Compound, Space group, Case, Theory, Remark, ΔE vs. the FM-initialized calculation [meV per Co atom]
Co2AlSi, Fm-3m, spins alternating (111) planes, WC, doubtful: it includes the strain energy of another functional's geometry, 36.74